Calculated properties

PtInAl (No. 64) by r2SCAN, for the best-conducting or the mean polarisation -> energy of the lowest plasmon for the best-conducting or the mean polarisation 14.55 eV
Ca₂Ru₂Si (No. 71) by r2SCAN, for the best-conducting or the mean polarisation (remark: above a zero of ε1 at 1.29 eV that is too damped to count) -> energy of the lowest plasmon for the best-conducting or the mean polarisation 11.87 eV
SrAlB₄ (No. 191) by r2SCAN, for the best-conducting or the mean polarisation -> energy of the lowest plasmon for the best-conducting or the mean polarisation 16.29 eV
LiHgZn (No. 62) by r2SCAN, for the best-conducting or the mean polarisation -> energy of the lowest plasmon for the best-conducting or the mean polarisation 9.49 eV
LiSrBiTe (I4/mmm) by r2SCAN+rVV10, for the best-conducting or the mean polarisation -> energy of the lowest plasmon for the best-conducting or the mean polarisation 2.34 eV
Ca₂CdIn (No. 225) by r2SCAN, for the best-conducting or the mean polarisation -> energy of the lowest plasmon for the best-conducting or the mean polarisation 10.19 eV
BaMg₂RhH₈ (No. 47) by r2SCAN+rVV10, for the best-conducting or the mean polarisation -> energy of the lowest plasmon for the best-conducting or the mean polarisation 2.11 eV
YCI (No. 12), wavelength: 633, thickness: 10 by PBEsol, for the best-conducting or the mean polarisation -> energy of the lowest plasmon for the best-conducting or the mean polarisation 2.13 eV
MgAgGa (No. 62) by r2SCAN, for the best-conducting or the mean polarisation -> energy of the lowest plasmon for the best-conducting or the mean polarisation 11.03 eV
SrZn₅ (No. 191) by r2SCAN+rVV10, for the best-conducting or the mean polarisation -> energy of the lowest plasmon for the best-conducting or the mean polarisation 11.69 eV
BaMg5 (P6/mmm) by r2SCAN, for the best-conducting or the mean polarisation -> energy of the lowest plasmon for the best-conducting or the mean polarisation 9.53 eV
CaZnSb2 (P4/nmm), wavelength: 633, thickness: 10 by PBEsol, for the best-conducting or the mean polarisation -> energy of the lowest plasmon for the best-conducting or the mean polarisation 14.44 eV
Sr2PtGaGe2 (P3m1), wavelength: 633, thickness: 10 by r2SCAN+rVV10, for the best-conducting or the mean polarisation (remark: above a zero of ε1 at 1.34 eV that is too damped to count) -> energy of the lowest plasmon for the best-conducting or the mean polarisation 12.34 eV
Y₂PdPt (No. 225), wavelength: 633, thickness: 10 by PBEsol, for the best-conducting or the mean polarisation (remark: above a zero of ε1 at 2.74 eV that is too damped to count) -> energy of the lowest plasmon for the best-conducting or the mean polarisation 11.18 eV
TiTaMo₃S₁₀ (No. 8), wavelength: 633, thickness: 10 by r2SCAN, for the best-conducting or the mean polarisation (remark: above a zero of ε1 at 0.14 eV that is too damped to count) -> energy of the lowest plasmon for the best-conducting or the mean polarisation 21.85 eV
Na₃Cu₄Se₄ (No. 10), wavelength: 633, thickness: 10 by PBEsol, for the best-conducting or the mean polarisation -> energy of the lowest plasmon for the best-conducting or the mean polarisation 1.60 eV
BaSrNb₂O₆ (No. 123) by r2SCAN, for the best-conducting or the mean polarisation -> energy of the lowest plasmon for the best-conducting or the mean polarisation 2.18 eV
NaCu₂S₂ (No. 164) by r2SCAN, for the best-conducting or the mean polarisation -> energy of the lowest plasmon for the best-conducting or the mean polarisation 1.84 eV